Calculated properties

Within r²SCAN+U, SrFeTeO6 in C2 is found to have a net magnetization of 0.38 T.
Within r2SCAN, monoclinic Y₄C₇ in P2₁/c, no. 14 is found to have an elastic constant C44 of 53.8 GPa, an elastic constant C55 of 65.6 GPa, an elastic constant C66 of 67.4 GPa, an elastic constant C15 of 3.7 GPa, an elastic constant C25 of 11.1 GPa and an elastic constant C35 of -5.0 GPa.
Within r2SCAN, monoclinic AgV₃O₈ in C2/m, no. 12 is found to have an energy above the convex hull of 70 meV per atom, an atomization energy per atom of 5.46 eV/atom and a density of 3.86 g/cm3.
trigonal TiVAs₂ in P3̄m1, no. 164 was studied in r2SCAN, where its mean Ti Bader volume equals 10.2 Å^3, its mean V Bader volume equals 11.1 Å^3 and its mean As Bader volume equals 23.9 Å^3.
orthorhombic RbLiCmO₃ in Cmcm, no. 63 was studied in r2SCAN, where its Cm magnetic moment equals 5.66 μ_B.
hexagonal SrNi₂Ir₃ in P6/mmm, no. 191 was studied in r2SCAN, where its unscreened plasma frequency equals 4.78 eV, its Fermi-surface rms average of vF equals 3.83 ×10⁵ m/s, its ρ0 × λ equals 9.13 ×10⁻¹⁶ Ω m², its ωp,min equals 4.11 eV, its plasma frequency along the direction where it is highest equals 5.09 eV and its electrical resistivity times electron mean free path (ρ·λ) for transport along the best axis equals 8.51 ×10⁻¹⁶ Ω m².
Electrons in monoclinic CaAu₂F₁₂ in C2, no. 5 was studied in r²SCAN with spin–orbit coupling (remark: The electrons are so heavy that they may hop rather than move in bands, which the calculation assumes), where its Seebeck coefficient at 600 K and a carrier concentration of 1e+18 cm⁻³ equals -807 μV K⁻¹, its Seebeck coefficient at 600 K and a carrier concentration of 1e+19 cm⁻³ equals -608 μV K⁻¹, its Seebeck coefficient at 600 K and a carrier concentration of 1e+20 cm⁻³ equals -410 μV K⁻¹ and its Seebeck coefficient at 600 K and a carrier concentration of 1e+21 cm⁻³ equals -212 μV K⁻¹.
Within r²SCAN+rVV10, orthorhombic La₅Sn₂P₂ in Cmce, no. 64 is found to have a DOS(EF) (with SOC) of 0.74 per eV per atom.
orthorhombic K₂CdSn in Cmcm, no. 63 was studied in r2SCAN, where its calculated VBM–CBM gap equals 0.2 eV.
Within BEEF-vdW, a manganese-for-scandium substitution in trigonal ScAl₂Si₂ in P3̄m1, no. 164 (7.14% Mn doping) (remark: doubtful: the k-mesh, or the interpolation on it, may be too coarse) is found to have an electronic density of states near the Fermi level (within about 0.4 eV) of 0.357 states/eV per atom.
BaLaAgTe2Se in Cmcm was studied in r²SCAN+rVV10, where its shear elastic modulus equals 24.2 GPa, its E equals 60.9 GPa, its lateral contraction ratio ν equals 0.26, its density equals 6.24 g/cm3, its inverse volume compressibility equals 42.3 GPa and its universal elastic anisotropy index equals 0.24.
rhombohedral Sc₆CrO₁₂ in R3̄, no. 148 was studied in r2SCAN, where its volume per atom equals 11 Å³ per atom.
HfAuAg in I4mm was studied in MACE-MPA-0 (machine-learned potential), where its volume per atom equals 19 Å³ per atom.
Within HSE06, orthorhombic MgPtO₂ in Cmmm, no. 65 is found to have a calculated VBM–CBM gap of 0.0 eV.
Within r²SCAN's bands fitted to HSE06's (with spin-orbit coupling), tetragonal Al₂SbP in I4̄2d, no. 122 is found to have a HSE06 band gap of the underlying bands, including spin–orbit coupling of 1.69 eV.
Within WC, HfAgNiAl in P63mc is found to have an electronic density of states near the Fermi level (within about 0.2 eV) of 0.591 states/eV per atom.
Within r2SCAN, hexagonal Ti₆NiSb₂ in P6̄2m, no. 189 is found to have a DOS(EF) (with SOC) of 0.65 per eV per atom.
triclinic niobium tribromide in P1̄, no. 2 was studied in r²SCAN+rVV10, where its energy above the convex hull equals 53 meV per atom, its atomization energy per atom equals 3.85 eV/atom and its density equals 5.07 g/cm3.
Within BLYP, NbV3O10 in Pm (remark: doubtful: it includes the strain energy of another functional's geometry) is found to have an E_f of -2.5 eV/atom.
Within the study of a defect (r²SCAN, along one configuration coordinate), N on O's site in Li2O in Pnma is found to have a defect electron-phonon coupling strength (Huang-Rhys S) of 15.7 and a width of the acceptor-related luminescence band at room temperature of 0.761 eV.
trigonal K₃AcPu₂O₉ in P3m1, no. 156 was studied in r2SCAN, where its energy above the convex hull equals 67 meV per atom, its atomization energy per atom equals 5.21 eV/atom, its density equals 6.36 g/cm3 and its formation energy with SOC equals -2.734 eV/atom.
Holes in monoclinic Li₂B₂Se₅ in C2/c, no. 15 was studied in HSE06 with spin–orbit coupling, where its Seebeck coefficient at 300 K and a carrier concentration of 1e+18 cm⁻³ equals 488 μV K⁻¹, its Seebeck coefficient at 300 K and a carrier concentration of 1e+19 cm⁻³ equals 293 μV K⁻¹, its Seebeck coefficient at 300 K and a carrier concentration of 1e+20 cm⁻³ equals 125 μV K⁻¹ and its Seebeck coefficient at 300 K and a carrier concentration of 1e+21 cm⁻³ equals 72 μV K⁻¹.
monoclinic VMoGe₄ in C2/m, no. 12 was studied in r2SCAN, where its shear elastic modulus equals 130 GPa, its E equals 302 GPa, its lateral contraction ratio ν equals 0.16, its density equals 8.17 g/cm3, its inverse volume compressibility equals 149 GPa and its universal elastic anisotropy index equals 0.43.
Within HSE06 with spin–orbit coupling, monoclinic SrSnSe₂ in Cm, no. 8 is found to have an intrinsic Seebeck coefficient along the direction of highest electrical conductivity at 300 K of -123 μV K⁻¹, an intrinsic Seebeck coefficient along the direction of highest electrical conductivity at 600 K of -78 μV K⁻¹, an intrinsic Seebeck coefficient along the direction of highest electrical conductivity at 900 K of -59 μV K⁻¹, an intrinsic S at T = 300 K along the principal axis with the second-largest σ of 168 μV K⁻¹, an intrinsic S at T = 600 K along the principal axis with the second-largest σ of -12 μV K⁻¹ and an intrinsic S at T = 900 K along the principal axis with the second-largest σ of -42 μV K⁻¹.